RbLiWO4 (space group P31c) by r2SCAN => conventional cell volume (Z = 2) 254.0 Å³
Sr3Sb2P (space group P-62m) by TM => conventional cell volume (12 atoms) 401.9 Å³
zinc blende LiF by PBEsol => conventional cell volume (8 atoms) 79.85 Å³
Li₃Zn₂H₅(BH₄)₂ (space group C2) by PBE => conventional cell volume (40 atoms) 415.6 Å³
Al₃AsSb₂ (space group I4̄m2) by PBEsol => conventional cell volume 323.4 Å³, number of atoms in the cell 12
ordered PbHf₀.₅Ti₀.₅O₃ (space group Amm2) by PBE+U => conventional cell volume 275.6 Å³, number of atoms in the cell 20
CoNi₂Bi₂S₂ (space group C2/m) by r2SCAN => conventional cell volume 512.1 Å³, number of atoms in the cell 28
Ag₂HgSiS₂Te₂ (space group Fmm2) by r2SCAN+SOC => conventional cell volume 869.6 Å³, number of atoms in the cell 32
TiCoRuGa (space group F4̄3m) by r2SCAN => conventional cell volume 207.5 Å³, number of formula units Z 4
Pd2Si3 (space group P63/mmc) by PET-OMat-S (machine-learned potential) => conventional cell volume (Z = 2) 161.2 Å³
CsHfBr₃ (space group P6₃/mmc) by PBEsol => conventional cell volume (Z = 2) 311.6 Å³, volume per atom 31.16 Å³
FePt₂SbO₈ (space group P2) by r2SCAN+U => conventional cell volume 130.0 Å³, number of formula units Z 1, volume per atom 10.83 Å³